RhLiN (#187) was studied in GGA-PBEsol, where its volume equals 12 Å³ per atom.